Calculated properties

We ran r²SCAN on Ir2Bi4O11 (space group #2) and found that its crystallographic density D_x is 9.81 g/cm³. When GdTc2P2 (space group I4/mmm) is calculated with r²SCAN, the bare intraband plasma frequency ħω_p is 4.61 eV, the minimum unscreened plasma energy over polarizations is 4.08 eV, the ħω of the lowest plasmon is 19.97 eV, the absorptance averaged over the solar spectrum in the opaque limit is 48 %, the visible transmittance T_vis at a film thickness of 10 nm is 30 % and the hyperbolic bandwidth is 0.00 eV. We ran r²SCAN on Ti3TaC4 (space group #65) and found that its cell parameter a is 6.173 angstrom, its b lattice parameter is 8.721 angstrom and its c is 3.090 angstrom. When TcTa2 (space group #139) is calculated with r²SCAN, the real part of the dielectric constant at a wavelength of 633 nm is 15 and the dielectric loss factor ε″ at 633 nm wavelength is 31. We ran r2SCAN+rVV10 on face-centered cubic aluminum (100) with an A15 tungsten (100) overlayer and found that its separation work is 4.48 J/m², its shortest nearest-neighbour distance across the interface is 2.46 angstrom and its contact potential difference Φ(film) − Φ(substrate) is 0.08 eV. When SnBe2SiP4 (space group #82) is calculated with r²SCAN (remark: signs depend on the cell's orientation), the Pockels tensor component r63 (electronic part) is -1.23 pm/V, the Pockels tensor component r41 (electronic part) is -1.27 pm/V, the Pockels tensor component r51 (electronic part) is 0.27 pm/V and the Pockels tensor component r13 (electronic part) is 0.26 pm/V. We ran r²SCAN on LaCaC4 (space group #12) and found that its Ca 3d projected DOS at the Fermi level (states/eV per Ca atom) is 0.11, its La 5d projected DOS at the Fermi level (states/eV per La atom) is 0.43, its La 4f projected DOS at the Fermi level (states/eV per La atom) is 0.067 and its C 2p projected DOS at the Fermi level (states/eV per C atom) is 0.11. We ran r²SCAN on tetragonal KN3 and found that its theoretical smallest direct gap is 4.68 eV.